First-principles data

- B$_8$Se$_{12}$S$_3$I$_6$ (#188): r2SCAN+rVV10 magnetic moment 0.00 μB per formula unit